DFT results

When Mg substituting for Er in SnCuEr3S7 (#173) (in the growth that favours it most) is calculated with r2SCAN with HSE06 band edges (remark: further charges may be stable), the ΔE_f(q = +1) with the Fermi energy at the VBM is 1.60 eV, the ΔE_f(q = 0) with the Fermi energy at the VBM is 1.51 eV and the ΔE_f(q = -1) with the Fermi energy at the VBM is 2.16 eV.

We ran r2SCAN with HSE06 band edges on H at an interstitial site in SrSF (#64) (in the growth that favours it most) and found that its ΔE_f(q = +1) with the Fermi energy at the VBM is 1.47 eV, its ΔE_f(q = 0) with the Fermi energy at the VBM is 1.77 eV and its ΔE_f(q = -1) with the Fermi energy at the VBM is 2.46 eV.

We ran r2SCAN with HSE06 band edges on N substituting for O in CuBi2SbO6 (#14) (site 4e at 0.36 0.05 0.23, in the growth that favours it most) (remark: further charges may be stable) and found that its ΔE_f(q = 0) with the Fermi energy at the VBM is 3.03 eV and its ΔE_f(q = -1) with the Fermi energy at the VBM is 3.74 eV.

We ran r2SCAN+rVV10 with HSE06 band edges on As on Ge's site in Ge2SiS4 (P21/c) (site 4e at 0.03 0.17 0.28, in the growth that favours it most) (remark: further charges may be stable) and found that its ΔE_f(q = +1) with the Fermi energy at the VBM is -0.41 eV, its ΔE_f(q = 0) with the Fermi energy at the VBM is 1.25 eV and its ΔE_f(q = -1) with the Fermi energy at the VBM is 2.81 eV.

We ran r2SCAN+rVV10 with HSE06 band edges on Al on Zn's site in Mg4ZnSe5 (R3m) (in the growth that favours it most) (remark: further charges may be stable) and found that its ΔE_f(q = +1) with the Fermi energy at the VBM is -1.93 eV and its ΔE_f(q = -1) with the Fermi energy at the VBM is 4.49 eV.

When antisite Li on the Sb sublattice in Li3SbO4 (#13) (in the growth that favours it most) is calculated with r2SCAN with HSE06 band edges, the ΔE_f(q = +1) with the Fermi energy at the VBM is 3.24 eV, the ΔE_f(q = 0) with the Fermi energy at the VBM is 4.45 eV, the ΔE_f(q = -1) with the Fermi energy at the VBM is 6.13 eV, the ΔE_f(q = -2) with the Fermi energy at the VBM is 8.68 eV, the ΔE_f(q = -3) with the Fermi energy at the VBM is 11.70 eV and the ΔE_f(q = -4) with the Fermi energy at the VBM is 15.21 eV.

When Se vacancy in Cu2GaAlSe2S2 (C2) (in the growth that favours it most) is calculated with r2SCAN with HSE06 band edges, the ΔE_f(q = +2) with the Fermi energy at the VBM is 1.32 eV, the ΔE_f(q = +1) with the Fermi energy at the VBM is 2.48 eV, the ΔE_f(q = 0) with the Fermi energy at the VBM is 2.12 eV, the ΔE_f(q = -1) with the Fermi energy at the VBM is 3.61 eV and the ΔE_f(q = -2) with the Fermi energy at the VBM is 5.59 eV.

When Zr substituting for Sc in GaScSr2S5 (#36) (in the growth that favours it most) is calculated with r2SCAN with HSE06 band edges (remark: further charges may be stable), the ΔE_f(q = +1) with the Fermi energy at the VBM is -1.99 eV and the ΔE_f(q = 0) with the Fermi energy at the VBM is 0.28 eV.

When F substituting for Te in Bi3SbTe6 (#166) (site 3a at 0 0 0, in the growth that favours it most) is calculated with r2SCAN+rVV10 with HSE06 band edges, the ΔE_f(q = +1) with the Fermi energy at the VBM is 0.90 eV, the ΔE_f(q = 0) with the Fermi energy at the VBM is 1.58 eV and the ΔE_f(q = -1) with the Fermi energy at the VBM is 2.02 eV.

We ran r2SCAN+rVV10 with HSE06 band edges on a Cu vacancy in chalcopyrite AlCuTe2 (in the growth that favours it most) and found that its ΔE_f(q = 0) with the Fermi energy at the VBM is 0.49 eV and its ΔE_f(q = -1) with the Fermi energy at the VBM is 0.54 eV.

We ran r2SCAN+rVV10 with HSE06 band edges on antisite S on the Mo sublattice in 2H-MoS2 (in the growth that favours it most) (remark: The perfect crystal gains by a distortion that a defect or a carrier set off in another calculation, so it is probably unstable at 0 K, and these numbers are for the undistorted form) and found that its ΔE_f(q = +1) with the Fermi energy at the VBM is 3.74 eV, its ΔE_f(q = 0) with the Fermi energy at the VBM is 3.44 eV, its ΔE_f(q = -1) with the Fermi energy at the VBM is 4.24 eV and its ΔE_f(q = -2) with the Fermi energy at the VBM is 5.68 eV.

We ran r2SCAN with HSE06 band edges on Mo on Zn's site in Zn3Mo2O9 (P21/m) (site 2e at 0.35 0.25 0.2, in the growth that favours it most) and found that its ΔE_f(q = +3) with the Fermi energy at the VBM is -4.05 eV, its ΔE_f(q = +2) with the Fermi energy at the VBM is -2.82 eV, its ΔE_f(q = +1) with the Fermi energy at the VBM is -0.46 eV and its ΔE_f(q = 0) with the Fermi energy at the VBM is 3.27 eV.

We ran r2SCAN with HSE06 band edges on N substituting for O in stibiocolumbite (NbSbO4) (site 4a at 0.15 0.83 0.84, in the growth that favours it most) (remark: further charges may be stable) and found that its ΔE_f(q = -1) with the Fermi energy at the VBM is 4.02 eV.

When an In vacancy in In2O5P (#2) (site 2i at 0.07 0.29 0.01, in the growth that favours it most) is calculated with r2SCAN with HSE06 band edges (remark: further charges may be stable), the ΔE_f(q = +1) with the Fermi energy at the VBM is 2.50 eV, the ΔE_f(q = 0) with the Fermi energy at the VBM is 3.43 eV, the ΔE_f(q = -1) with the Fermi energy at the VBM is 4.82 eV, the ΔE_f(q = -2) with the Fermi energy at the VBM is 7.12 eV and the ΔE_f(q = -3) with the Fermi energy at the VBM is 9.65 eV.

We ran r2SCAN with HSE06 band edges on Pr substituting for La in LaCN2Cl (#11) (in equilibrium with the phases into which the crystal would decompose) (remark: further charges may be stable) and found that its ΔE_f(q = 0) with the Fermi energy at the VBM is 0.02 eV and its ΔE_f(q = -2) with the Fermi energy at the VBM is 8.69 eV.

We ran r2SCAN+rVV10 with HSE06 band edges on antisite As on the Zn sublattice in ZnK4As2 (#166) (in the growth that favours it most) and found that its ΔE_f(q = +1) with the Fermi energy at the VBM is 0.18 eV, its ΔE_f(q = 0) with the Fermi energy at the VBM is 0.56 eV and its ΔE_f(q = -1) with the Fermi energy at the VBM is 2.11 eV.